When Au$_5$MnSb [No. 123] is calculated with r2SCAN meta-GGA, the plasma frequency is 5.97 eV, the rms Fermi velocity is 8.07 ×10⁵ m/s, the resistivity times mean free path is 11.9 ×10⁻¹⁶ Ω m², the lowest plasma frequency is 5.91 eV, the highest plasma frequency is 6.09 eV and the resistivity times mean free path along best axis is 11.7 ×10⁻¹⁶ Ω m².

When Cu$_3$Ni [No. 123] is calculated with r2SCAN meta-GGA, the plasma frequency is 6.45 eV, the rms Fermi velocity is 5.89 ×10⁵ m/s, the resistivity times mean free path is 7.31 ×10⁻¹⁶ Ω m², the lowest plasma frequency is 6.45 eV, the highest plasma frequency is 6.46 eV and the resistivity times mean free path along best axis is 6.81 ×10⁻¹⁶ Ω m².

When YPt2ZnAl [I-4m2] is calculated with r2SCAN meta-GGA, the plasma frequency is 5.66 eV, the rms Fermi velocity is 7.11 ×10⁵ m/s, the resistivity times mean free path is 11.2 ×10⁻¹⁶ Ω m², the lowest plasma frequency is 4.82 eV, the highest plasma frequency is 6.03 eV and the resistivity times mean free path along best axis is 9.72 ×10⁻¹⁶ Ω m².

When Mo3Co2N [P4132] is calculated with r2SCAN meta-GGA, the plasma frequency is 1.70 eV, the rms Fermi velocity is 1.42 ×10⁵ m/s, the resistivity times mean free path is 27.0 ×10⁻¹⁶ Ω m² and the spin polarisation of current is -10 %.